Computed values

K$_{5}$O$_{2}$I (#63) by r2SCAN+rVV10 → quadrupole coupling size (I) 31.0 MHz, highest NQR line (I) 9.15 MHz
Zr3NiIr2In2Al (Amm2) by r²SCAN → quadrupole coupling size (In) 148 MHz, highest NQR line (In) 24.1 MHz, field gradient Vzz (Al) 0.74 ×10²¹ V/m², field gradient's asymmetry (Al) 0.05, quadrupole coupling size (Al) 2.62 MHz, highest NQR line (Al) 0.785 MHz
CoZnGa (#47) by r²SCAN → quadrupole coupling size (Zn) 31.8 MHz, highest NQR line (Zn) 9.00 MHz, field gradient Vzz (Ga) 15.5 ×10²¹ V/m², field gradient's asymmetry (Ga) 0.70, quadrupole coupling size (Ga) 63.9 MHz, highest NQR line (Ga) 34.5 MHz
Pd$_{4}$CuAl (#12) by r²SCAN → quadrupole coupling size (Al) 1.50 MHz, highest NQR line (Al) 0.449 MHz